DFT results

## Zr2ON2 [P1, #1], F on the O site (F_{O}), 1a site (0.02, 0.75, 0.03), most favorable growth conditions for the defect
r²SCAN with HSE06 band edges results
E_form at the VBM (q = +1): -1.31 eV
E_form at the VBM (q = 0): 1.33 eV

## alpha-Mg3Sb2, Zn on the Mg site (Zn_{Mg}), 2d position, fractional coordinates 1/3, 2/3, 0.37, growth conditions that best promote this defect
r²SCAN+rVV10 with HSE06 band edges results
E_form at the VBM (q = 0): 0.00 eV

## matlockite-type SrClF, interstitial Sr (Sr_{i}), growth conditions most conducive to defect formation
r²SCAN with HSE06 band edges results
remark: further charges may be stable
E_form at the VBM (q = +2): -5.74 eV
E_form at the VBM (q = +1): 0.01 eV
E_form at the VBM (q = 0): 6.61 eV

## fresnoite (TiBa2Si2O8), K on the Ba site (K_{Ba}), growth conditions most conducive to defect formation
r²SCAN with HSE06 band edges results
remark: further charges may be stable
E_form at the VBM (q = +1): 2.44 eV
E_form at the VBM (q = 0): 1.62 eV
E_form at the VBM (q = -1): 3.06 eV